formula & space group & theory & result \\
\hline
Zn₃AuTi₄ & Pmma, No. 51 & r²SCAN & E above hull 36 meV per atom; E_coh 3.62 eV per atom; electronic DOS g(EF) 0.49 per eV per atom; γ_band 9.36 mJ/(mol K²); density 7.68 g cm⁻³; formation energy E_f calculated with spin–orbit coupling (SOC) -0.316 eV per atom \\
Co₄Nb₃B₇ & Cmcm, No. 63 & r²SCAN & E above hull 7 meV per atom; E_coh 6.39 eV per atom; electronic DOS g(EF) 0.37 per eV per atom; γ_band 12.2 mJ/(mol K²); density 7.62 g cm⁻³ \\
InNiPt₂ & P4/mmm, No. 123 & PBEsol+DMFT & electronic specific-heat coefficient γ 23.316 mJ/(mol K²) \\
In₂Co & P4/mmm, No. 123 & PBEsol+DMFT & electronic specific-heat coefficient γ 6.753 mJ/(mol K²) \\
SnGdGe & Cmcm, No. 63 & r²SCAN & E above hull 0.0 meV per atom; E_coh 4.37 eV per atom; electronic DOS g(EF) 0.42 per eV per atom; γ_band 2.97 mJ/(mol K²); density 7.90 g cm⁻³; formation energy E_f calculated with spin–orbit coupling (SOC) -0.655 eV per atom \\
Au₅CaBaSi₂ & P4/mmm, No. 123 & r²SCAN & E above hull 87 meV per atom; E_coh 3.93 eV per atom; electronic DOS g(EF) 0.28 per eV per atom; γ_band 6.03 mJ/(mol K²); density 9.28 g cm⁻³; formation energy E_f calculated with spin–orbit coupling (SOC) -0.534 eV per atom \\
LaKSiS₄ & P2₁, No. 4 & r2SCAN+rVV10 & heat capacity Cv at 50 K 49.0 J/(mol K); heat capacity Cv at 100 K 95.9 J/(mol K); heat capacity Cv at 200 K 137.9 J/(mol K); heat capacity Cv at 298 K 154.7 J/(mol K); heat capacity Cv at 600 K 168.7 J/(mol K); heat capacity Cv at 1000 K 172.2 J/(mol K) \\
OsTe2 & Pa-3 & PBEsol, quasi-harmonic to first order, at constant pressure, with the electrons' part, if any & isobaric heat capacity Cp at 300 K (PBEsol) 72.0 J/(mol K) \\